Calculated properties

| compound | symmetry | case | method | remark | result |
|---|---|---|---|---|---|
| beta-Ga2Se3 | Cc | O on Se's site, site 4a at 0.13 0.41 0.36, in the growth that favours it most | r2SCAN with HSE06 band edges | - | E_form at the VBM (q = 0) 0.72 eV; E_form at the VBM (q = -1) 3.38 eV; E_form at the VBM (q = -2) 5.17 eV |
| gallium(III) sulfide | Imm2 | O_S defect, 2a site at x = 0, y = 0, z = 0.24, growth conditions giving the lowest defect formation energy | r2SCAN with HSE06 band edges | - | E_form at the VBM (q = +1) 0.30 eV; E_form at the VBM (q = 0) 0.49 eV; E_form at the VBM (q = -1) 3.44 eV; E_form at the VBM (q = -2) 5.60 eV |
| O6Sc3Y | Ia-3 | Y_Sc defect, in the growth regime where the defect forms most readily | r2SCAN with HSE06 band edges | - | E_form at the VBM (q = 0) 0.12 eV |
| wurtzite AlN | P63mc | P on Al's site, in the growth that favours it most | r2SCAN with HSE06 band edges | - | E_form at the VBM (q = -4) 24.64 eV |
| post-perovskite MgGeO3 | Cmcm | Sb on Ge's site, in the growth that favours it most | r2SCAN with HSE06 band edges | further charges may be stable | E_form at the VBM (q = +1) -2.37 eV; E_form at the VBM (q = -1) 6.54 eV |
| BiSb3Se6 | P21/m | Bi on Sb's site, site 2e at 0.35 0.25 0.93, in the growth that favours it most | r2SCAN+rVV10 with HSE06 band edges | - | E_form at the VBM (q = 0) -0.06 eV |
| SrMg2As2 | P-3m1 | Mn on Mg's site, in the growth that favours it most | r2SCAN+rVV10 with HSE06 band edges | further charges may be stable | E_form at the VBM (q = -1) 2.09 eV; E_form at the VBM (q = -2) 4.39 eV |
| AsInTeZn | R3m | V_In defect, in the growth regime where the defect forms most readily | r2SCAN+rVV10 with HSE06 band edges | further charges may be stable | E_form at the VBM (q = 0) 3.21 eV; E_form at the VBM (q = -1) 3.98 eV; E_form at the VBM (q = -3) 4.76 eV |
| monoclinic dicopper tin trisulfide | - | Fe_Sn defect, in the growth regime where the defect forms most readily | r2SCAN with HSE06 band edges | further charges may be stable | E_form at the VBM (q = -1) 0.75 eV; E_form at the VBM (q = -2) 1.95 eV |
| β-Ge3N4 | P63/m | Ga on Ge's site, in equilibrium with the phases into which the crystal would decompose | r2SCAN with HSE06 band edges | further charges may be stable | E_form at the VBM (q = +1) 2.00 eV; E_form at the VBM (q = 0) 1.80 eV; E_form at the VBM (q = -1) 2.81 eV |
| alpha-As2BaZn2 | - | K_Ba defect, in the growth regime where the defect forms most readily | r2SCAN with HSE06 band edges | - | E_form at the VBM (q = 0) -0.08 eV; E_form at the VBM (q = -1) -0.07 eV |
| CdGe2P4Zn | I-4 | O_P defect, in the growth regime where the defect forms most readily | r2SCAN with HSE06 band edges | - | E_form at the VBM (q = +1) 1.10 eV; E_form at the VBM (q = 0) 2.01 eV; E_form at the VBM (q = -1) 2.93 eV; E_form at the VBM (q = -2) 5.02 eV; E_form at the VBM (q = -3) 7.05 eV |
| wurtz-stannite CdLi2S4Si | - | Ag_Cd defect, in the growth regime where the defect forms most readily | r2SCAN with HSE06 band edges | further charges may be stable | E_form at the VBM (q = +1) 0.75 eV; E_form at the VBM (q = 0) 0.51 eV; E_form at the VBM (q = -1) 1.83 eV |
| MgBeSe2 | I-42d | Mn on Mg's site, in the growth that favours it most | r2SCAN with HSE06 band edges | - | E_form at the VBM (q = -1) 3.88 eV |
| AlCl6I | P2_1 | O_Cl defect, Wyckoff position 2a at (0.19, 0.81, 0.95), chemical potentials set by the host's decomposition phases | r2SCAN+rVV10 with HSE06 band edges | - | E_form at the VBM (q = +1) 0.92 eV; E_form at the VBM (q = 0) 1.10 eV; E_form at the VBM (q = -1) 3.24 eV |
| GeLi2S4Sr | I-42m | Co_Li defect, in the growth regime where the defect forms most readily | r2SCAN with HSE06 band edges | - | E_form at the VBM (q = +2) -1.18 eV; E_form at the VBM (q = +1) -1.14 eV; E_form at the VBM (q = 0) 0.70 eV; E_form at the VBM (q = -1) 4.46 eV; E_form at the VBM (q = -2) 7.40 eV |
| Cd2MgS3 | Imm2 | V_Mg defect, in the growth regime where the defect forms most readily | r2SCAN with HSE06 band edges | further charges may be stable | E_form at the VBM (q = +4) 0.58 eV; E_form at the VBM (q = +3) 0.78 eV; E_form at the VBM (q = +2) 0.79 eV; E_form at the VBM (q = 0) 2.75 eV; E_form at the VBM (q = -1) 3.57 eV; E_form at the VBM (q = -2) 5.17 eV |
| Ir3MgSb3Ta2 | Cc | H_i defect, in the growth regime where the defect forms most readily | r2SCAN with HSE06 band edges | - | E_form at the VBM (q = +1) 0.84 eV; E_form at the VBM (q = -1) 3.02 eV |
| AlBaFO4Sr2 | I4/mcm | La_Sr defect, in the growth regime where the defect forms most readily | r2SCAN with HSE06 band edges | further charges may be stable | E_form at the VBM (q = +1) -3.58 eV; E_form at the VBM (q = -1) 7.67 eV |
| AgAl2CuSe4 | I-42m | F_Se defect, in the growth regime where the defect forms most readily | r2SCAN with HSE06 band edges | - | E_form at the VBM (q = +1) 1.17 eV; E_form at the VBM (q = 0) 2.68 eV; E_form at the VBM (q = -1) 3.32 eV |
| stannite-type CuInSe4Zn2 | - | V_Zn defect, in the growth regime where the defect forms most readily | r2SCAN with HSE06 band edges | further charges may be stable | E_form at the VBM (q = +2) 2.34 eV; E_form at the VBM (q = -1) 1.99 eV; E_form at the VBM (q = -2) 2.34 eV |
| gold(III) oxide | Fdd2 | S_O defect, 16b position, fractional coordinates 0.02, 0.33, 0.13, equilibrated with the material's decomposition products | r2SCAN with HSE06 band edges | - | E_form at the VBM (q = 0) 5.06 eV |
| Bi2GeO5 | Cmc2_1 | Dy_Bi defect, in the growth regime where the defect forms most readily | r2SCAN with HSE06 band edges | further charges may be stable | E_form at the VBM (q = +2) -0.56 eV; E_form at the VBM (q = 0) 0.40 eV |
| lanthanum hafnate pyrochlore | - | Zr_La defect, in the growth regime where the defect forms most readily | r2SCAN with HSE06 band edges | - | E_form at the VBM (q = +1) -3.43 eV; E_form at the VBM (q = 0) 1.43 eV; E_form at the VBM (q = -2) 11.49 eV; E_form at the VBM (q = -3) 16.85 eV |
| NaO8Ta3 | Ibam | Ta_i defect, in the growth regime where the defect forms most readily | r2SCAN with HSE06 band edges | further charges may be stable | E_form at the VBM (q = +4) -9.80 eV; E_form at the VBM (q = +3) -6.17 eV; E_form at the VBM (q = +2) -2.35 eV |
| Se7TeZn8 | F-43m | F_Se defect, 24g position, fractional coordinates 0.5, 0.25, 0.25, growth environment where the defect forms most readily | r2SCAN with HSE06 band edges | - | E_form at the VBM (q = +1) -0.14 eV; E_form at the VBM (q = -1) 3.21 eV |
| O3SnTa | C2 | N_O defect, 4c position, (x, y, z) = (0.14, 0.03, 0.33), growth chemical potentials minimizing the defect's E_form | r2SCAN with HSE06 band edges | - | E_form at the VBM (q = +1) 1.02 eV; E_form at the VBM (q = 0) 1.08 eV |
| AlInMgTe4 | I-4 | Sn_In defect, in the growth regime where the defect forms most readily | r2SCAN+rVV10 with HSE06 band edges | - | E_form at the VBM (q = +1) -0.47 eV; E_form at the VBM (q = 0) 0.76 eV; E_form at the VBM (q = -1) 2.26 eV |
| FO4PZr | C2/c | F_i defect, in the growth regime where the defect forms most readily | r2SCAN with HSE06 band edges | - | E_form at the VBM (q = 0) 2.54 eV; E_form at the VBM (q = -1) 3.48 eV |
| AsP3Sn2Zn2 | C2 | As_P defect, 4c position, (x, y, z) = (0.25, 0.26, 0.77), growth chemical potentials minimizing the defect's E_form | r2SCAN with HSE06 band edges | - | E_form at the VBM (q = 0) 0.03 eV |
| GaO6Sc3 | R-3 | Mg_Ga defect, Wyckoff position 3b at (0, 0, 0.5), most favourable chemical potential limit for the defect | r2SCAN with HSE06 band edges | further charges may be stable | E_form at the VBM (q = +1) 2.21 eV; E_form at the VBM (q = 0) 2.18 eV; E_form at the VBM (q = -1) 3.01 eV |
| wurtzite-stannite Cu2GeHgS4 | - | Al_Ge defect, in the growth regime where the defect forms most readily | r2SCAN with HSE06 band edges | - | E_form at the VBM (q = 0) 0.97 eV; E_form at the VBM (q = -1) 1.02 eV |